{"formula": "scheelite-type europium(II) tungstate", "xc": "RPBE", "E_form [eV/atom]": -2.52}
{"formula": "Pt2Bi5", "sg": "C2/c", "xc": "r2SCAN+rVV10", "theoretical band-gap energy [eV]": 0.00}